DFT results

| Crystal | Symmetry | Method | Eg (r2SCAN starting point of G0W0) [eV] |
|---|---|---|---|
| Os2Sn3 | P-4c2 | derived from DFT (r²SCAN) | 0.32 |